* orthorhombic ZrHf2Sc (space group Imm2): DFT-r2SCAN interband part of Im ε(ω) at a photon energy of 3 eV 18, interband part of Im ε(ω) at a photon energy of 5 eV 6.7
* orthorhombic PtRhRuV (space group Pmmm): DFT-r2SCAN interband part of Im ε(ω) at a photon energy of 3 eV 23, interband part of Im ε(ω) at a photon energy of 5 eV 6.1
* rhombohedral WTa3Zr2 (space group R-3m): DFT-r2SCAN interband part of Im ε(ω) at a photon energy of 3 eV 20, interband part of Im ε(ω) at a photon energy of 5 eV 11
* cubic Zr3HfC4 (space group Pm-3m): DFT-r2SCAN interband part of Im ε(ω) at a photon energy of 3 eV 10, interband part of Im ε(ω) at a photon energy of 5 eV 9.5